At the r²SCAN level, monoclinic IrSc3Zr [C2/m] shows an energy above the hull (EAH) of 124 meV per atom, an atomisation energy per atom of 5.42 eV per atom, a N(E_F) of 0.92 per eV per atom, a bare linear specific-heat coefficient γ_b of 10.80 mJ/(mol K²), a mass density of 6.59 g cm⁻³ and a formation enthalpy with spin-orbit coupling of -0.433 eV per atom.

According to r²SCAN, monoclinic BIN2Sr2 [P21/m] has a vibrational contribution to the entropy at 50 K of 29.4 J/(mol K), a vibrational contribution to the entropy at 100 K of 72.0 J/(mol K), a vibrational contribution to the entropy at 200 K of 135.0 J/(mol K), a vibrational contribution to the entropy at 298 K of 179.4 J/(mol K), a vibrational contribution to the entropy at 600 K of 268.8 J/(mol K) and a vibrational contribution to the entropy at 1000 K of 340.2 J/(mol K).

At the r²SCAN level, tetragonal Al2Nb3 [P4/mbm] shows an energy above the hull (EAH) of 36 meV per atom, an atomisation energy per atom of 5.63 eV per atom, a N(E_F) of 0.37 per eV per atom, a bare linear specific-heat coefficient γ_b of 4.30 mJ/(mol K²) and a mass density of 6.46 g cm⁻³.

According to r²SCAN, Tl2CuMn2Se6 [C2/m] has an energy above the hull (EAH) of 72 meV per atom, an atomisation energy per atom of 3.18 eV per atom, a N(E_F) of 0.37 per eV per atom, a bare linear specific-heat coefficient γ_b of 9.7 mJ/(mol K²), a mass density of 6.59 g cm⁻³ and a formation enthalpy with spin-orbit coupling of -0.459 eV per atom.

According to r²SCAN, monoclinic FeS2Tl [C2/m] has a Cv (T = 50 K) of 41.2 J/(mol K), a Cv (T = 100 K) of 62.4 J/(mol K), a Cv (T = 200 K) of 84.4 J/(mol K), a Cv (T = 298 K) of 92.0 J/(mol K), a Cv (T = 600 K) of 97.6 J/(mol K) and a Cv (T = 1000 K) of 98.8 J/(mol K).

At the r2SCAN+rVV10 level, BiIn4SnS8 [R3m] shows an energy above the hull (EAH) of 109 meV per atom, an atomisation energy per atom of 3.52 eV per atom, a N(E_F) of 0.17 per eV per atom, a bare linear specific-heat coefficient γ_b of 5.5 mJ/(mol K²), a mass density of 4.86 g cm⁻³ and a formation enthalpy with spin-orbit coupling of -0.546 eV per atom.

According to r2SCAN+U, A-site-ordered perovskite CaCu3Fe4O12 [Im-3] has an energy above the hull (EAH) of 50 meV per atom, a N(E_F) of 0.10 per eV per atom, a bare linear specific-heat coefficient γ_b of 4.4 mJ/(mol K²) and a mass density of 5.41 g cm⁻³.

At the r2SCAN+U+rVV10 level, monoclinic Cl6Rb2W [C2/m] shows a Cv (T = 50 K) of 99.0 J/(mol K), a Cv (T = 100 K) of 158.4 J/(mol K), a Cv (T = 200 K) of 200.7 J/(mol K), a Cv (T = 298 K) of 212.4 J/(mol K), a Cv (T = 600 K) of 221.4 J/(mol K) and a Cv (T = 1000 K) of 223.2 J/(mol K).

At the r2SCAN+rVV10, quasi-harmonic to first order, at constant pressure, with the electrons' part, if any level, tetragonal As4Ga2SnZn [I-4] shows a constant-pressure heat capacity C_p at room temperature computed with the r2SCAN functional of 188.0 J/(mol K).

At the r²SCAN level, monoclinic Ag5Ga [C2/m] shows an energy above the hull (EAH) of 15 meV per atom, an atomisation energy per atom of 2.86 eV per atom, a N(E_F) of 0.28 per eV per atom, a bare linear specific-heat coefficient γ_b of 4.02 mJ/(mol K²) and a mass density of 9.88 g cm⁻³.

According to r²SCAN, Sr6InGe2 [Immm] has an energy above the hull (EAH) of 60 meV per atom, an atomisation energy per atom of 2.84 eV per atom, a N(E_F) of 0.37 per eV per atom, a bare linear specific-heat coefficient γ_b of 7.83 mJ/(mol K²) and a mass density of 3.94 g cm⁻³.

At the PBEsol+DMFT level, HfTa2VC3 [R3m] shows a coefficient of the T-linear term in the electronic heat capacity of 19.964 mJ/(mol K²).

At the r2SCAN+rVV10 level, tetragonal CaSbSc [P4/nmm] shows an energy above the hull (EAH) of 36 meV per atom, an atomisation energy per atom of 4.05 eV per atom, a N(E_F) of 0.24 per eV per atom, a bare linear specific-heat coefficient γ_b of 1.71 mJ/(mol K²), a mass density of 4.24 g cm⁻³ and a formation enthalpy with spin-orbit coupling of -0.970 eV per atom.

According to PBEsol+DMFT, a (0 0 1)-oriented surface of tetragonal AlMnSi [P4/nmm] (t_film = 22.8 Å) has a coefficient of the T-linear term in the electronic heat capacity of 33.51 mJ/(mol K²).

According to r²SCAN, AuSb2Se [C2/m] has an energy above the hull (EAH) of 110 meV per atom, an atomisation energy per atom of 2.80 eV per atom, a N(E_F) of 0.50 per eV per atom, a bare linear specific-heat coefficient γ_b of 4.76 mJ/(mol K²), a mass density of 8.84 g cm⁻³ and a formation enthalpy with spin-orbit coupling of -0.054 eV per atom.

According to r²SCAN, LiTi2CoIr2Al2 [P-4m2] has an energy above the hull (EAH) of 6 meV per atom, an atomisation energy per atom of 5.48 eV per atom, a N(E_F) of 0.59 per eV per atom, a bare linear specific-heat coefficient γ_b of 11.12 mJ/(mol K²), a mass density of 9.08 g cm⁻³ and a formation enthalpy with spin-orbit coupling of -0.835 eV per atom.